Simulation summary

- Au3Pd6Ni2 in No. 2: r2SCAN nickel site moment 1.16 μB
- SrAl2Cm2O7 in No. 139: r2SCAN ΔE_f -3.43 eV/atom
- amorphous 65.9HfO2–12.8Al2O3–9.1Sc2O3–12.2MgO (mol%): r2SCAN with HSE06's shift (remark: a learned potential made the glass) calculated Tauc gap 5.490 eV, refractive index n at λ = 633 nm 2.002
- AlIr2HfCa in No. 119: r2SCAN shortest Ir–Ir distance 2.56 Å, nearest-neighbour Hf–Ir distance 2.61 Å, nearest-neighbour Ir–Al distance 2.61 Å, nearest-neighbour Ca–Ir distance 3.23 Å
- Zn2NF (zinc nitride fluoride) in No. 33: r2SCAN (remark: signs depend on the cell's orientation) ionic contribution to the electro-optic coefficient r51 -0.99 pm/V, ionic contribution to the electro-optic coefficient r13 1.52 pm/V, ionic contribution to the electro-optic coefficient r23 0.78 pm/V, ionic contribution to the electro-optic coefficient r42 -0.63 pm/V, ionic contribution to the electro-optic coefficient r33 -0.46 pm/V
- Zn2AuZr in No. 225: MACE-MPA-0 (machine-learned potential) incompressibility 122 GPa
- Hf2ZrAg in P4/mmm: r2SCAN Bader partial charge averaged over Hf sites 0.31 e, Bader partial charge averaged over Zr sites 0.56 e, Bader partial charge averaged over Ag sites -1.19 e
- Al3Mn5 in No. 229: LDA (VWN) total magnetic moment per atom 1.34 μ_B/atom
- Np2TlCs3Se6 in No. 12: r2SCAN+rVV10 total magnetic moment per atom 0.00 μ_B/atom
- hexagonal AgCoO2(0001)/monoclinic ScAl3N4(010) [wurtzite (11-20)] interface: r2SCAN+rVV10 with HSE06 band edges band offset VBM(AgCoO2) − VBM(ScAl3N4) 1.70 eV, band offset CBM(AgCoO2) − CBM(ScAl3N4) -0.54 eV
- ZnCd2S3 in No. 44, Cd antisite on the Zn site (Cd_Zn), in the growth that favours it most: r2SCAN with HSE06 band edges formation energy at the VBM for charge state +2 0.82 eV, formation energy at the VBM for charge state 0 0.04 eV
- Sn4Ag3CuSr2 in No. 115, 119Sn Mössbauer spectrum: r2SCAN site-averaged isomer shift δ_IS (CaSnO3 or SnO2 reference) 2.05 mm/s